Calculated properties

Calculations on antiperovskite Ba3SnO (space group #221) with optB88-vdW yield a unit cell volume (5 atoms) of 165.8 Å³.